Crystal; Space group; Method; Remark; Result
KNi2Si2; No. 139; GGA-PBE; -; net moment 0.00 μB/formula unit
NASICON-type RbSn2(PO4)3; -; r²SCAN; -; total magnetic moment per formula unit 0.00 μB
chalcopyrite ZnSnP2; I-42d; HSE06+D3; -; magnetic moment 0.00 μB/formula unit
Ni2PbO4; No. 227; MS2; another spin order may be lower; magnetic moment 3.97 μB/formula unit
CdO2; Pnnm; LDA; -; total spin moment per formula unit 0.00 μB
NiPtPoO6; No. 102; r2SCAN+U; -; net moment 0.00 μB/formula unit
Er4SiTe3; No. 65; r²SCAN; 4f moments left out; total spin moment 0.00 μB/formula unit
Au8In7SnSe16; No. 81; HSEsol; -; magnetic moment 0.00 μB per formula unit